Calculated properties

With PBE against the same mixture, we obtain for Zr2AlN MAX phase (compare: mixture) a PBE decomposition energy Ed (compound minus competing-phase mixture) of 24 meV per atom.
Calculations on tetragonal Ir2 Mg5 Pt1 (space group I41/amd) (compare: mixture) with PBE against the same mixture yield a PBE decomposition energy Ed (compound minus competing-phase mixture) of 38 meV per atom.
With PBE against the same mixture, we obtain for monoclinic Zn(OH)2·2H2O (space group C2) (compare: mixture) a PBE decomposition energy Ed (compound minus competing-phase mixture) of 27 meV per atom.
With PBE against the same mixture, we obtain for hexagonal ordered W0.8Mo0.2C (space group P-6m2) (compare: mixture) a PBE decomposition energy Ed (compound minus competing-phase mixture) of 1 meV per atom.